| Compound | Space group | System | Method | Remark | Result |
|---|---|---|---|---|---|
| monoclinic K2Np2S6Ti | C2/m | - | r2SCAN+rVV10 | - | site moments (Np) 3.44 μB; site moments (Ti) 0.47 μB |
| monoclinic PdSi3Zr | P2/m | - | r2SCAN | - | field gradient Vzz (Zr) -2.11 ×10²¹ V/m²; field gradient's asymmetry (Zr) 0.73; quadrupole coupling size (Zr) 8.98 MHz; highest NQR line (Zr) 2.49 MHz; field gradient Vzz (Pd) 3.30 ×10²¹ V/m²; field gradient's asymmetry (Pd) 0.88 |
| orthorhombic MoO8VW2(010) slab | Cmm2 | 10.2 Å slab | r2SCAN | - | mean distance to the nearest neighbour 1.916 Å; distance between the film's outermost nuclei 10.05 Å; shortest distance between two atoms 1.800 Å |
| SNAS (Al3NbO14Si2Sr3) | - | - | r2SCAN | - | energy above hull 0.0 meV/atom; cohesive energy 6.40 eV/atom; density 4.05 g/cm³ |
| triclinic Na4P4O12·4H2O | - | hole transport | HSE06 + SOC | The holes are so heavy that they may hop rather than move in bands, which the calculation assumes | Seebeck coefficient at 600 K (doping 1e+18 per cm³) 783 μV/K; Seebeck coefficient at 600 K (doping 1e+19 per cm³) 585 μV/K; Seebeck coefficient at 600 K (doping 1e+20 per cm³) 386 μV/K; Seebeck coefficient at 600 K (doping 1e+21 per cm³) 186 μV/K |
| tetragonal CdP4Si2Zn | I-4 | - | r2SCAN | - | vibrational free energy (50 K) 51 meV/atom; vibrational free energy (100 K) 48 meV/atom; vibrational free energy (200 K) 36 meV/atom; vibrational free energy (298 K) 15 meV/atom; vibrational free energy (600 K) -90 meV/atom; vibrational free energy (1000 K) -285 meV/atom |
| I-42m Cu2WS4(001) on I4/mmm BaO2(001) | - | - | r2SCAN+rVV10 | - | work of separation 0.35 J/m²; shortest distance across 3.38 Å; interface dipole -0.12 eV |
| tetragonal AgCa4Pd3 | P4/mmm | - | r2SCAN | - | bulk modulus 56 GPa |
| tetragonal SSb2Sc2SrZr2 | I4/mmm | - | r2SCAN | - | magnetic moment 0.0 μB per atom |
| cubic Ir2La | Fd-3m | - | optB88-vdW | - | density of states within about 0.2 eV of the Fermi level 0.567 states/eV per atom |
| monoclinic Ba2LaO6Sb | C2/m | - | r2SCAN | - | lowest optical phonon at the zone centre (negative if imaginary) 40.09 cm⁻¹; mean electronic relative permittivity 4.013; long-wavelength refractive index (mean over directions) 2.003 |
| monoclinic F6Ra2V | P2_1/c | - | r2SCAN+U | - | nearest neighbours (V–F) 2.07 Å; nearest neighbours (Ra–F) 2.73 Å |
| tetragonal BaCaSi | P4/nmm | - | r2SCAN | - | energy above hull 0.0 meV/atom; cohesive energy 3.47 eV/atom; density 3.37 g/cm³ |
| trigonal Po3RaSr2 | P-3m1 | - | r2SCAN+rVV10 | - | nearest neighbours (Sr–Po) 3.43 Å; nearest neighbours (Ra–Po) 3.62 Å |
| monoclinic C6Hf2N3Ta6 | C2/m | - | r2SCAN | - | formation energy -0.9 eV per atom |
| rhombohedral O6RhY3 | R-3 | - | r2SCAN | - | electron Frohlich coupling 3.77; electron polaron binding 264 meV; mean longitudinal polar phonon 66 meV |
| trigonal Co3Sc2Zr | P-3m1 | - | r2SCAN | - | resistivity times mean free path along worst axis 16.8 ×10⁻¹⁶ Ω m²; spin polarisation of current 47 % |
| orthorhombic B6TiV2 | Cmmm | - | PBEsol | - | bulk modulus 288 GPa |
| orthorhombic Ru3Tc | Pmmn | - | r2SCAN | - | shear modulus 207 GPa; Young's modulus 517 GPa |
| hexagonal Ba3O9Te2 | P6_3/mmc | - | HSE06 | - | calculated least direct gap 4.49 eV; calculated band gap with spin-orbit coupling 4.50 eV; calculated least direct gap with spin-orbit coupling 4.50 eV |
| trigonal AlIrO6Sc | P-31c | - | r2SCAN shifted to the HSE06 gap | - | calculated onset above band gap 0.05 eV; onset of direct absorption at 10 per μm 1.85 eV; direct absorption at 589 nm 30 per μm; efficiency of an ideal solar cell 0.5 μm thick by direct absorption 26.5 % |
| tetragonal CrNaO4Zn | I-4 | - | r2SCAN+U shifted to the HSE06 gap | - | refractive index at long wavelengths 1.82; electronic permittivity 3.32; refractive index at 589 nm 1.89; birefringence at long wavelengths 0.028; birefringence at 589 nm 0.049; onset of direct absorption at 1 per μm 2.61 eV |
| monoclinic Br2INd | C2/m | - | r2SCAN+rVV10 | - | volume 41 Å³ per atom |
| RhB | P63/mmc | - | r2SCAN | - | resistivity rise at 300 K 0.41 % per K; resistivity at 77 K 0.86 μΩ cm; resistivity of 8nm wire along best of three axes at 300 K 18 μΩ cm; current weighted mean free path at 300 K 26 nm; Drude lifetime at 300 K 28 fs; electronic thermal conductivity by Wiedemann Franz at 300 K 99 W/(m K) |
| tetragonal FeMnPt6 | P4/mmm | - | r2SCAN | - | interband ε2 (0.5 eV) 48; interband ε2 (0.75 eV) 47; interband ε2 (1 eV) 40; interband ε2 (1.25 eV) 37; interband ε2 (1.5 eV) 37; interband ε2 (2 eV) 31 |
| hexagonal B7Ir12Sc2 | P-6 | - | r2SCAN | - | shear modulus 68.6 GPa; Young's modulus 191 GPa; Poisson ratio 0.39; density 15.8 g/cm³; hydrostatic bulk modulus 285 GPa; universal anisotropy index 3.9 |
| monolayer hafnium diselenide/chromium(110) interface | - | - | r2SCAN+rVV10 | the sheet didn't stay whole | unrelaxed work of separation 2.43 J/m²; spacing 2.17 Å; work function of the contact 5.03 eV; change of vacuum level on adding the sheet -0.234 eV |
| tetragonal Cs2H4Hg2Pd | I4/mmm | - | r2SCAN | - | distance to the next valence band 2.56 eV |
| La2Al3Si4 | Cmce | - | r2SCAN | - | elastic constant (C44) 65.0 GPa; elastic constant (C55) 54.5 GPa; elastic constant (C66) 56.9 GPa |
| orthorhombic NNiSc3 | Cmcm | - | r2SCAN | - | field gradient Vzz (Ni) 1.78 ×10²¹ V/m²; field gradient's asymmetry (Ni) 0.06; quadrupole coupling size (Ni) 6.96 MHz; highest NQR line (Ni) 3.48 MHz; field gradient Vzz (N) -0.42 ×10²¹ V/m²; field gradient's asymmetry (N) 0.40 |
| AgAl5 | Pmmm | - | optPBE-vdW | - | volume 17 Å³ per atom |
| monoclinic Al4La3Pd2 | C2/m | - | r2SCAN | - | formation energy -0.7 eV per atom |